First-principles data

[DFT-r2SCAN] Sc3AgAu2 (P4/mmm): bandwidth of hyperbolic dispersion = 0.00 eV, ⟨ε2^inter⟩ (800–2500 nm) = 17
[DFT-r2SCAN] Y2NiGa2 (C2/m): bandwidth of hyperbolic dispersion = 0.00 eV, ⟨ε2^inter⟩ (800–2500 nm) = 34
[DFT-r2SCAN] La5CuGa4 (P4/mmm): bandwidth of hyperbolic dispersion = 0.00 eV, ⟨ε2^inter⟩ (800–2500 nm) = 40
[DFT-r2SCAN] CaYRhPd (P4mm): bandwidth of hyperbolic dispersion = 0.00 eV, ⟨ε2^inter⟩ (800–2500 nm) = 52
[DFT-r2SCAN] Pt4AuZn5 (P4/mmm): bandwidth of hyperbolic dispersion = 0.00 eV, ⟨ε2^inter⟩ (800–2500 nm) = 24
[DFT-r2SCAN] Ba2NiRhIn6 (R-3m): bandwidth of hyperbolic dispersion = 0.00 eV, ⟨ε2^inter⟩ (800–2500 nm) = 37
[DFT-r2SCAN] La2AuAl2 (C2/m): bandwidth of hyperbolic dispersion = 0.00 eV, ⟨ε2^inter⟩ (800–2500 nm) = 37
[DFT-r2SCAN] LaYRh4In2 (P-6m2): bandwidth of hyperbolic dispersion = 0.00 eV, ⟨ε2^inter⟩ (800–2500 nm) = 43
[DFT-r2SCAN] Pd2AuIn2 (Cmc21): bandwidth of hyperbolic dispersion = 0.00 eV, ⟨ε2^inter⟩ (800–2500 nm) = 35
[DFT-r2SCAN] Sr3Ag2Zn4 (C2/m): bandwidth of hyperbolic dispersion = 0.00 eV, ⟨ε2^inter⟩ (800–2500 nm) = 28
[DFT-r2SCAN] LaHfRh2 (Cmcm): bandwidth of hyperbolic dispersion = 0.00 eV, ⟨ε2^inter⟩ (800–2500 nm) = 36
[r2SCAN+rVV10] Y6Bi3SbTe2 (C2/m): bandwidth of hyperbolic dispersion = 0.00 eV, ⟨ε2^inter⟩ (800–2500 nm) = 2.3
[DFT-r2SCAN] Hf6FePt2 (Amm2): bandwidth of hyperbolic dispersion = 0.00 eV, ⟨ε2^inter⟩ (800–2500 nm) = 53
[DFT-r2SCAN] Sr2Pt7Al12 (P-6): bandwidth of hyperbolic dispersion = 0.00 eV, ⟨ε2^inter⟩ (800–2500 nm) = 40
[DFT-r2SCAN] YPd4Si2 (P42/mnm): bandwidth of hyperbolic dispersion = 0.00 eV, ⟨ε2^inter⟩ (800–2500 nm) = 41
[DFT-r2SCAN] LaScMg6 (P4/mmm): bandwidth of hyperbolic dispersion = 0.00 eV, ⟨ε2^inter⟩ (800–2500 nm) = 36
[DFT-r2SCAN] Sc2PtCu (P4/mmm): bandwidth of hyperbolic dispersion = 0.00 eV, ⟨ε2^inter⟩ (800–2500 nm) = 18
[DFT-r2SCAN] Sr3In9Ga2 (Immm): bandwidth of hyperbolic dispersion = 0.00 eV, ⟨ε2^inter⟩ (800–2500 nm) = 54
[DFT-r2SCAN] La2Ni4RhSi3 (P-4m2): bandwidth of hyperbolic dispersion = 0.00 eV, ⟨ε2^inter⟩ (800–2500 nm) = 31
[DFT-r2SCAN] Ca3Ni4Si4 (Immm): bandwidth of hyperbolic dispersion = 0.00 eV, ⟨ε2^inter⟩ (800–2500 nm) = 34
[DFT-r2SCAN] AgAl2 (P-3m1): bandwidth of hyperbolic dispersion = 0.00 eV, ⟨ε2^inter⟩ (800–2500 nm) = 54
[DFT-r2SCAN] Ba2Pd2Zn15 (R-3m): bandwidth of hyperbolic dispersion = 0.00 eV, ⟨ε2^inter⟩ (800–2500 nm) = 61
[DFT-r2SCAN] YScMg6 (P4/mmm): bandwidth of hyperbolic dispersion = 0.00 eV, ⟨ε2^inter⟩ (800–2500 nm) = 31
[DFT-r2SCAN] Mg2Ga2Sn (P4/mbm): bandwidth of hyperbolic dispersion = 0.00 eV, ⟨ε2^inter⟩ (800–2500 nm) = 75